Computed values

Crystal & Space group & Theory & Remark & Total spin moment [μB per formula unit] \\
\hline
PuRh2Si2 & I4/mmm & rVV10 & not the ground state & 5.34 \\
W2Au3P5 & Pmn21 & r2SCAN+rVV10 & - & 0.00 \\
Li2VO2 & P-3m1 & r2SCAN meta-GGA & - & 0.00 \\
ThMn12-type LaFe12 & - & r2SCAN meta-GGA & - & 30.58 \\
CePt5P & P4/mmm & r2SCAN meta-GGA & - & 0.29 \\
CaLaIrCo & Amm2 & HSE12s & another spin order may be lower & 1.81 \\
Fe6CoSi & R3m & r2SCAN+rVV10 & - & 16.43 \\
Ti2ZrMoSe3S5 & Cm & MS1 & another spin order may be lower & 2.02 \\